{"compound": "β-zirconium(IV) molybdate", "method": "r2SCAN, averaged at 300 K, over all directions", "mean hole effective mass mh* [mₑ]": 3.54}